Calculated properties

formula; symmetry; functional; remark; result
In2BAs3; P3m1; GGA-PBE; -; volume of the unit cell (6 atoms) 145.8 Å³
KOs₂O₆; Fd3̄m; DFT-LDA; -; "volume of the unit cell (Z = 8) 1003 Å³; volume per atom 13.93 Å³"
GdIr3; R-3m; r²SCAN; -; "volume of the unit cell (hexagonal axes, 36 atoms) 637.6 Å³; volume per atom 17.71 Å³"
LaFeAl₂O₆; P4/mmm; SevenNet-0 (machine-learned potential); not the ground state; "volume of the unit cell 104.5 Å³; number of atoms in the cell 10"
Ba₃Cu₂; P4/mbm; r²SCAN; -; "volume of the unit cell 365.3 Å³; number of atoms in the cell 10"
Rb3Na2I5; Immm; HISS; -; "volume of the unit cell 835.7 Å³; number of formula units Z 2"
Ta₄Al; I4/m; HSE; -; "volume of the unit cell 178.7 Å³; number of formula units Z 2"
Li₃Ir; Fm3̄m; r²SCAN; -; volume of the unit cell (16 atoms) 208.0 Å³